Computed values

- Zr6CN5 [C2/m]: DFT (r2SCAN) states at the Fermi level 0.27 per eV per atom